When GaCmI [P-3m1, no. 164] is calculated with r2SCAN+rVV10, the total magnetization is 0.00 μB per formula unit. We ran r²SCAN on CmPtP [P-6m2, no. 187] and found that its total magnetization is 7.17 μB per formula unit, its magnetization is 1.40 T and its P(E_F) is 39 %. We ran r²SCAN on CmPN2 [C2/c, no. 15] and found that its total magnetization is 0.00 μB per formula unit. We ran r²SCAN on Cs2KCmF6 [P-1, no. 2] and found that its total magnetization is 7 μB per formula unit and its magnetization is 0.37 T. When CmPoCl [Pnma, no. 62] is calculated with r2SCAN+rVV10, the total magnetization is 0.00 μB per formula unit. When CmRhIr [Imma, no. 74] is calculated with r²SCAN, the total magnetization is 6.97 μB per formula unit, the magnetization is 1.50 T and the P(E_F) is 12 %.